Task: estimate the r2SCAN with HSE06 band edges result for inverse spinel MgGa2O4 (P4122, #91).
Answer: p-type pinning level above the valence band edge 2.03 eV and depth of the n-type pinning level below E_C 0.23 eV

Q: What does r2SCAN+rVV10 with HSE06 band edges give for HgZn3Te4 (Pmn21)?
A: The p-type pinning level above the valence band edge is -0.54 eV and the depth of the n-type pinning level below E_C is 0.49 eV.

Task: estimate the r2SCAN with HSE06 band edges result for Li5La5Si4N12 (P-4b2, #117).
Answer: p-type pinning level above the valence band edge 1.06 eV and depth of the n-type pinning level below E_C 0.23 eV

Task: estimate the r2SCAN with HSE06 band edges result for Be2Ge2As3P (C2, #5).
Answer: p-type pinning level above the valence band edge -0.34 eV and depth of the n-type pinning level below E_C 0.11 eV

Q: What does r2SCAN+rVV10 with HSE06 band edges give for Sr4Se3S (P4/mmm, #123)?
A: The p-type pinning level above the valence band edge is -0.48 eV and the depth of the n-type pinning level below E_C is -1.41 eV.

Task: estimate the r2SCAN+rVV10 with HSE06 band edges result for Ag2Al2Te3Se (C2, #5).
Answer: p-type pinning level above the valence band edge -0.08 eV and depth of the n-type pinning level below E_C 0.98 eV

Q: What does r2SCAN+rVV10 with HSE06 band edges give for CsErZnSe3 (Cmcm, #63)?
A: The p-type pinning level above the valence band edge is -0.41 eV and the depth of the n-type pinning level below E_C is 0.65 eV.